Within r2SCAN+DMFT at 600 K, monoclinic Ni2V2O7 in P2_1/c, no. 14 is found to have a share of the density of states projected onto magnetic ions at the poorer gap edge in dynamical mean-field theory (0 if there is no gap or a wide band sets it) of 4 %.
Within r2SCAN+DMFT at 600 K with a fixed double counting, ZrCo3Rh4 in P4/mmm (double counting: fixed, bands: r2scan, kelvin: 600) is found to have a share of the density of states projected onto magnetic ions at the poorer gap edge in dynamical mean-field theory (0 if there is no gap or a wide band sets it) of 0.00 %.